First-principles data

crystal  symmetry  theory  result
α-moly disilicide  -  MS2  volume of the unit cell 79.98 Å³; number of formula units Z 2
CsRb2CoO4  I-4m2  r2SCAN  cell volume 329.4 Å³; number of atoms in the cell 16